r2SCAN, harmonic gives Li4Al2Ti5Nb4O25 (P1, #1) an edge wavenumber ratio ν_high/ν_low for the first gap in the r2SCAN lattice vibration spectrum (1 in the absence of a gap) of 1, a r2SCAN ZPE of 75.8 meV per atom and a r2SCAN vibrational entropy at 298 K of 644 J/(mol K).

r2SCAN, harmonic predicts that L12 TiNi3 (Pm-3m, #221) has an edge wavenumber ratio ν_high/ν_low for the first gap in the r2SCAN lattice vibration spectrum (1 in the absence of a gap) of 1, a r2SCAN ZPE of 39.4 meV per atom and a r2SCAN vibrational entropy at 298 K of 105.6 J/(mol K). Measurements on TiNi3 (P63/mmc) find a standard entropy of 104.6 J/(mol K) (298 K).